Calculated properties

- Nb2RuMo in Pmmm: DFT-r2SCAN lowest zone-centre optic mode frequency (negative when imaginary) 106.5 cm-1, average linear CTE at 300 K 6.360 ppm/°C, Grüneisen parameter at 300 K 1.828, heat capacity C_p at 300 K 96.68 J/(mol K), 298.15 K entropy 125.24 J/(mol K)
- trigonal Mg₅SrP₄ in P3̄m1: DFT-PBEsol lowest zone-centre optic mode frequency (negative when imaginary) 87.99 cm-1, average high-frequency dielectric constant 8.667, average linear CTE at 300 K 14.23 ppm/°C, Grüneisen parameter at 300 K 1.450, heat capacity C_p at 300 K 228.8 J/(mol K), 298.15 K entropy 272.9 J/(mol K)
- Al3As2Sb in P3m1: DFT-PBEsol lowest zone-centre optic mode frequency (negative when imaginary) 50.35 cm-1, average linear CTE at 300 K 3.691 ppm/°C, CTE perpendicular to c at 300 K 3.860 ppm/°C, linear thermal expansion coefficient parallel to the c axis at 300 K 3.355 ppm/°C, Grüneisen parameter at 300 K 0.477, heat capacity C_p at 300 K 134.40 J/(mol K)
- cubic AuSrBaAs in F4̄3m: DFT-PBEsol lowest zone-centre optic mode frequency (negative when imaginary) 59.59 cm-1, average linear CTE at 300 K 17.72 ppm/°C, Grüneisen parameter at 300 K 1.652, heat capacity C_p at 300 K 100.84 J/(mol K), 298.15 K entropy 200.52 J/(mol K), optical anisotropy Δn (n_e − n_o) 0.000